Simulation summary

r²SCAN+rVV10 predicts that amorphous Ge33As30Sb6Te31 (remark: a learned potential made the glass) has a S_vib(300 K) of 5.09 k_B per atom and a ZPVE of 24.1 meV/atom.
r²SCAN+rVV10, harmonic, at constant volume gives Cu16Cd8Sn7SiTe32 (No. 121) a lattice specific heat at 298 K in the harmonic approximation (r2SCAN) of 1542 J/(mol K).